The (20-1) surface of SbTe2Se6 (C2/m) (terminated by 3 Se, with SbTe2 beneath) was studied in r2SCAN+rVV10, where its cleavage energy equals 21.3 meV/Å² and its tensile surface stress averaged over directions equals 0.1 N/m.
Within r2SCAN+rVV10, the (001) surface of Al4(P2S6)3 (C2) (ending in 9 S over 3 P) is found to have a cleavage energy of 17.5 meV/Å² and a tensile surface stress averaged over directions of -0.1 N/m.
Within r2SCAN+U+rVV10, the (010) surface of CoPO3F·3H2O (P-1) (H-terminated, with H and F beneath) is found to have a cleavage energy of 33.8 meV/Å² and a tensile surface stress averaged over directions of 0.2 N/m.
Within r2SCAN+rVV10, the (001) surface of ZrTeSeS (P21/m) (ending in Te over Se) is found to have a cleavage energy of 22.6 meV/Å² and a tensile surface stress averaged over directions of 0.1 N/m.
The (0001) surface of Sr2Bi2Se5 (P-3m1) (Se-terminated, with Bi beneath) was studied in r2SCAN+rVV10, where its cleavage energy equals 18.4 meV/Å² and its tensile surface stress averaged over directions equals 0.2 N/m.